| compound | space group | system | theory | result |
|---|---|---|---|---|
| CsLiZn2Br6 | C2/c | - | r2SCAN+rVV10 | energy above hull 60 meV/atom; cohesive energy 2.81 eV/atom; density 3.59 g/cm³ |
| GaTe | R3m | (0001) surface | r2SCAN | surface energy 0.0 J/m² |
| Al2Au3Zr | P6_3/mmc, No. 194 | - | r2SCAN | colour CIELAB (L*) 78; colour CIELAB (a*) 0.00; colour CIELAB (b*) 5; colour CIELAB (C*) 5 |
| Ca2F8Si | C2/m, No. 12 | - | r2SCAN | isochoric specific heat at 298 K 0.830 J/(g K) |